First-principles data

At the r²SCAN level, beta′-MoO3 (P21/c) (at 600 K) shows a median vg of heat-carrying phonons along the κ_max direction of 2.9 km s⁻¹ and a median phonon lifetime (heat-carrying modes, κ_max direction) of 0.81 ps.
At the RPBE level, the (0001) surface of Ba2CuGa (P63/mmc) (slab: large) shows an adsorption energy of atomic hydrogen at the GGA-RPBE level of -0.36 eV, a RPBE Ead(CO) of -0.51 eV and a RPBE-calculated ΔE_ads(H) − ΔE_ads(CO) of 0.15 eV.
At the HSE06 level, PtPd2Se6 (C2/m) shows a theoretical energy band gap of 0.14 eV.
At the LDA level, NbTiHf4N6 (P3m1) (shear strain of +1.8% between the [0001] and [1-100] directions) shows a DOS within ~0.4 eV of EF of 0.337 states/eV per atom, a strain energy per atom of 2.562 meV/atom and a shearing stress of 4.264 GPa.
At the GGA-PBEsol level, AuAgLa6O12 (C2/m) shows a volume of 15.1 Å3/atom.
According to r²SCAN, MgPtB2O6 (R-3) (for T = 600 K) has a median phonon mean free path for heat conduction of 38 nm, a median vg of heat-carrying phonons of 3.6 km s⁻¹ and a τ_median of heat-conducting phonons of 9.6 ps.
At the r²SCAN level, CoLaS3 (Pnma) shows a formation energy from the elements of -1.45 eV per atom.
At the r²SCAN level, ordered Hf0.5Zr1.5Cu (P4/mmm) shows a density of states at the Fermi energy including spin-orbit interaction of 0.82 per eV per atom and a spin-orbit-corrected cohesive energy E_coh of 5.17 eV per atom.
At the r²SCAN level, Cu3Pd12Cr (P4/mmm) shows a Fermi-level density of states of 1.15 per eV per atom.
At the r²SCAN level, Ba3Ge2Si (Pnma) shows an average atomic basin volume of barium from Bader analysis of 32.2 Å³, an average atomic basin volume of germanium from Bader analysis of 38.8 Å³ and an average atomic basin volume of silicon from Bader analysis of 27.2 Å³.
At the r²SCAN level, IrTi6Ge2 (P-62m) shows a number of electrons in occupied 4p states per Ge atom of 3.2 and a centroid of the occupied Ge 4p PDOS (EF = 0) of -2.99 eV.
According to derived from harmonic phonons (r2SCAN+U, with PBEsol+U's Born charges), CrLi2O3 (Cmc2_1) has a volumetric specific heat at 298 K from r2SCAN+U harmonic phonons of 2.82 MJ/(m³·K).
According to r2SCAN+rVV10 and r2SCAN, zinc tetracyanidoborate (P-3m1) has a wavenumber of the most intense infrared band of 963 cm-1, an integrated intensity of the strongest infrared absorption band of 598 km/mol, an IR intensity summed over all modes of 1656 km/mol and a highest polar longitudinal optical phonon frequency of 2344 cm-1.
According to HSE06, a defect pair of an Al-for-Ga substitution and a Hf-for-In substitution (Al_Ga–Hf_In) in indium gallium zinc oxide (P2/m) (compositionally ordered alloy) has a total magnetic moment in charge state +1 of 0 μ_B.
According to r²SCAN, Mg2Ni2In3 (C2/m) has a partial DOS of Ni 3d states at EF per eV and Ni atom of 0.32, a partial DOS of In 5s states at EF per eV and In atom of 0.039 and a partial DOS of In 5p states at EF per eV and In atom of 0.29.
According to r²SCAN, AuPt4Fe5 (P4/mmm) has an average Fe Bader charge of 0.75 e, an average Pt Bader charge of -0.78 e and an average Au Bader charge of -0.62 e.